Calculations on NbMnP [Pnma, #62] with PBE yield a ΔEf of -0.84 eV atom⁻¹.

With r2SCAN, we obtain for LaNiPH₂ [P6₃/mmc, #194] a ΔEf of -0.88 eV atom⁻¹.

With PBEsol, we obtain for NdNi₂As₂ [Pnma, #62] a ΔEf of -0.86 eV atom⁻¹.

Calculations on La2NiI [Pnma] with r²SCAN+rVV10 yield a ΔEf of -0.77 eV atom⁻¹.

Calculations on MoBeB [P-6m2, #187] with r2SCAN yield a ΔEf of -0.41 eV atom⁻¹.

In experiments on CuCl (nantokite, F-43m), the formation enthalpy is -137.2 kJ/mol (298 K). Calculations on CuCl [Pa-3] with r²SCAN+rVV10 yield a ΔEf of -0.57 eV atom⁻¹.

With r2SCAN, we obtain for BiTiSbO6 [P-31c] a ΔEf of -2.09 eV atom⁻¹.

With r²SCAN+rVV10, we obtain for Si₂O₃I₂ [P321, #150] a ΔEf of -2.05 eV atom⁻¹.